Compound; Space group; Theory; Refractive index in the long-wavelength limit; High-frequency dielectric constant; Refractive index at 589 nm; Static electronic birefringence; Optical anisotropy Δn (589 nm); Threshold energy for direct absorption of 1 per micrometer [eV]
rubidium cobalt chloride (Rb₂CoCl₅); P2/m, No. 10; r2SCAN+U+rVV10 shifted to the HSE06 gap; 1.89; 3.56; 2.32; 0.246; 0.784; 1.72